Crystal & Symmetry & Functional & Result \\
\hline
intermetallic MgCuZn$_{3}$ & R-3m, rhombohedral & r2SCAN meta-GGA & unit cell volume (hexagonal axes, Z = 18) 1328 Å³; volume per atom 14.76 Å³ \\
Ta3TiP4 & C2 & DFT (PBEsol) & unit cell volume 245.8 Å³; number of formula units Z 2 \\